How well do first-principles methods describe orthorhombic PrMnO3?

Curie-Weiss temperature. Measurements give 5 K (antiferromagnetic sample with about 4% Mn4+). Calculations give 615 K with r2SCAN+U fit to orders.

Curie temperature. In the lab it is 80 K (perovskite, off-stoichiometric, about 23% of Mn as Mn4+). Calculations give 424 K with r2SCAN+U fit to orders, Monte Carlo.